formula & space group & case & theory & result \\
\hline
VW & Pm-3m, cubic & (310)-oriented surface & DFT-r2SCAN & surface formation energy 3.49 J/m² \\
SrCu2GeS4 & P3221 & - & r2SCAN + spin-orbit coupling & S (undoped, τ ∝ 1/DOS, 900 K) -475 μV/K \\
Na2AgAsSe4 & I-4 & - & r2SCAN+D3(BJ) & electron effective mass 2.93 m0 \\
CaCu4In & F-43m, cubic & [001] axis strained uniaxially by -0.75% & DFT-HSE06 & lowest zone-center optical phonon frequency (negative if imaginary) 99.89 cm-1 \\